Task: estimate the r2SCAN+U+rVV10 shifted to the HSE06 gap result for triclinic lead chromium tin chloride (PbCrSn2Cl8) in P-1, #2.
Answer: direct absorption edge (α = 1 μm⁻¹) 3.67 eV, theoretical absorption threshold measured from the band-gap energy 0.83 eV, direct absorption edge (α = 10 μm⁻¹) 4.84 eV, α_direct at λ = 589 nm 0.00 per μm and ideal solar cell efficiency for a 0.5 μm thick absorber with direct absorption only 0.8 %

Task: estimate the r2SCAN+U shifted to the HSE06 gap result for NaMn2CrF8 in Cmmm.
Answer: direct absorption edge (α = 1 μm⁻¹) 4.28 eV, theoretical absorption threshold measured from the band-gap energy 0.34 eV, direct absorption edge (α = 10 μm⁻¹) 4.63 eV, α_direct at λ = 589 nm 0.00 per μm and ideal solar cell efficiency for a 0.5 μm thick absorber with direct absorption only 0.0 %

Task: estimate the r2SCAN shifted to the HSE06 gap result for monoclinic RbIF4 in C2/c, #15.
Answer: direct absorption edge (α = 1 μm⁻¹) 4.85 eV, theoretical absorption threshold measured from the band-gap energy 0.21 eV, direct absorption edge (α = 10 μm⁻¹) 6.55 eV, α_direct at λ = 589 nm 0.00 per μm and ideal solar cell efficiency for a 0.5 μm thick absorber with direct absorption only 0.0 %

Task: estimate the r2SCAN+U shifted to the HSE06 gap result for triclinic zinc indium vanadium oxide (ZnIn2VO6) in P1, #1.
Answer: direct absorption edge (α = 1 μm⁻¹) 2.97 eV, theoretical absorption threshold measured from the band-gap energy 0.16 eV, direct absorption edge (α = 10 μm⁻¹) 4.46 eV, α_direct at λ = 589 nm 0.00 per μm and ideal solar cell efficiency for a 0.5 μm thick absorber with direct absorption only 4.1 %

Q: What does r2SCAN shifted to the HSE06 gap+SOC give for BiBSe3O9 in P21/c?
A: The direct absorption edge (α = 1 μm⁻¹) is 4.25 eV, the theoretical absorption threshold measured from the band-gap energy is 0.07 eV, the direct absorption edge (α = 10 μm⁻¹) is 4.57 eV, the α_direct at λ = 589 nm is 0.00 per μm and the ideal solar cell efficiency for a 0.5 μm thick absorber with direct absorption only is 0.0 %.

Q: What does r2SCAN+rVV10 shifted to the HSE06 gap give for monoclinic C8H6AgN3O2 in P21/c, #14?
A: The direct absorption edge (α = 1 μm⁻¹) is 3.76 eV, the theoretical absorption threshold measured from the band-gap energy is 0.12 eV, the direct absorption edge (α = 10 μm⁻¹) is 4.46 eV, the α_direct at λ = 589 nm is 0.00 per μm and the ideal solar cell efficiency for a 0.5 μm thick absorber with direct absorption only is 0.4 %.

Q: What does r2SCAN+rVV10 shifted to the HSE06 gap give for rhombohedral potassium lanthanum cerium sulfide (K4LaCe3S8) in R-3m, #166?
A: The direct absorption edge (α = 1 μm⁻¹) is 3.02 eV, the theoretical absorption threshold measured from the band-gap energy is 0.03 eV, the direct absorption edge (α = 10 μm⁻¹) is 5.41 eV, the α_direct at λ = 589 nm is 0.00 per μm and the ideal solar cell efficiency for a 0.5 μm thick absorber with direct absorption only is 3.8 %.

Q: What does r2SCAN+U+rVV10 shifted to the HSE06 gap give for KNiBr3 in P63/mmc?
A: The direct absorption edge (α = 1 μm⁻¹) is 3.69 eV, the theoretical absorption threshold measured from the band-gap energy is 0.13 eV, the direct absorption edge (α = 10 μm⁻¹) is 3.87 eV, the α_direct at λ = 589 nm is 0.00 per μm and the ideal solar cell efficiency for a 0.5 μm thick absorber with direct absorption only is 0.6 %.

Task: estimate the r2SCAN shifted to the HSE06 gap result for double perovskite strontium magnesium tungstate in I4/m, #87.
Answer: direct absorption edge (α = 1 μm⁻¹) 4.71 eV, theoretical absorption threshold measured from the band-gap energy 0.23 eV, direct absorption edge (α = 10 μm⁻¹) 5.06 eV, α_direct at λ = 589 nm 0.00 per μm and ideal solar cell efficiency for a 0.5 μm thick absorber with direct absorption only 0.0 %

Q: What does r2SCAN+rVV10 shifted to the HSE06 gap give for triclinic C20H44Li2N4 in P-1, #2?
A: The direct absorption edge (α = 1 μm⁻¹) is 4.43 eV, the theoretical absorption threshold measured from the band-gap energy is 0.09 eV, the direct absorption edge (α = 10 μm⁻¹) is 6.93 eV, the α_direct at λ = 589 nm is 0.00 per μm and the ideal solar cell efficiency for a 0.5 μm thick absorber with direct absorption only is 0.0 %.

Q: What does r2SCAN+rVV10 shifted to the HSE06 gap give for rhombohedral rubidium neodymium indium iodide (RbNdIn2I6) in R3, #146 (remark: 4f levels left out)?
A: The direct absorption edge (α = 1 μm⁻¹) is 2.98 eV, the theoretical absorption threshold measured from the band-gap energy is 0.11 eV, the direct absorption edge (α = 10 μm⁻¹) is 3.22 eV, the α_direct at λ = 589 nm is 0.00 per μm and the ideal solar cell efficiency for a 0.5 μm thick absorber with direct absorption only is 4.6 %.

Q: What does r2SCAN shifted to the HSE06 gap give for trigonal palladium zirconium fluoride (PdZrF6) in P-31c, #163?
A: The direct absorption edge (α = 1 μm⁻¹) is 4.36 eV, the theoretical absorption threshold measured from the band-gap energy is 0.01 eV, the direct absorption edge (α = 10 μm⁻¹) is 4.45 eV, the α_direct at λ = 589 nm is 0.00 per μm and the ideal solar cell efficiency for a 0.5 μm thick absorber with direct absorption only is 0.0 %.